r²SCAN + SOC predicts that positive charge carriers (holes) in CuInSTe in R3m (remark: The undoped crystal's own electrons and holes change the coefficient by 10 μV/K or more up to 10²¹ per cm³ at 300 K, up to 10²¹ at 600 K and up to 10²¹ at 900 K, and the second set's often at heavier doping and lower temperature too. Those values, of which some even have their sign reversed, hang on the overlap, and on giving electrons and holes the same relaxation time. r2SCAN can close a real gap. HSE06 gives these bands no gap) has a Seebeck coefficient S at T = 600 K and doping concentration 1e+18 cm⁻³ of -30 μV K⁻¹, a Seebeck coefficient S at T = 600 K and doping concentration 1e+19 cm⁻³ of -29 μV K⁻¹, a Seebeck coefficient S at T = 600 K and doping concentration 1e+20 cm⁻³ of -26 μV K⁻¹ and a Seebeck coefficient S at T = 600 K and doping concentration 1e+21 cm⁻³ of 21 μV K⁻¹.